First-principles data

Calculations on a monoclinic Be1 Cu4 S7 Si2(010) slab (No. 9) (slab: large) with the study of adsorption in HSE06 (starting from r2SCAN's structures) (remark: at this coverage) yield a HSE06-calculated hydrogen adsorption energy ΔE_H of -0.09 eV.
With the study of adsorption in HSE06 (starting from r2SCAN's structures), we obtain for a monoclinic C3 Zr4(100) slab (No. 12) a HSE06-calculated hydrogen adsorption energy ΔE_H of -1.43 eV, a HSE06-calculated chlorine adsorption energy ΔE_Cl of -3.24 eV and a HSE06 adsorption energy of H relative to that of Cl of 1.81 eV.